Calculated properties

- Ca3Ta2O8 in C2/m, on the lattice of Ca3V2O8: DFT (PBEsol) lowest optical phonon frequency at Γ (imaginary shown as negative) -102.3 cm⁻¹, relative permittivity εr (electronic contribution, averaged over directions) 3.902, orientationally averaged refractive index in the long-wavelength limit 1.975
- stannite Cu₂CdSnS₄ in I4̄2m, at 3 gigapascals: r2SCAN meta-GGA lowest optical phonon frequency at Γ (imaginary shown as negative) 55.83 cm⁻¹
- CsRbLi₂SnSe₄ in P2: HSE06 hybrid DFT lowest optical phonon frequency at Γ (imaginary shown as negative) 24.53 cm⁻¹
- Sr4Pt in P2/m: DFT (PBEsol) lowest optical phonon frequency at Γ (imaginary shown as negative) 35.96 cm⁻¹
- CdZnHg2STe3 in Amm2, -1.6% biaxial strain in the (001) plane: DFT (PBEsol) lowest optical phonon frequency at Γ (imaginary shown as negative) 19.56 cm⁻¹
- In₂Si₄O₁₁ in P1̄: HSE06+D3(BJ) lowest optical phonon frequency at Γ (imaginary shown as negative) -217.5 cm⁻¹
- Mg3Pt2In in P4/mmm: MACE-MPA-0 (machine-learned potential) lowest optical phonon frequency at Γ (imaginary shown as negative) 51.29 cm⁻¹
- Pt₂CoIn in P4/mmm, in the unit cell of Pt₂AuIn: r2SCAN meta-GGA lowest optical phonon frequency at Γ (imaginary shown as negative) 68.33 cm⁻¹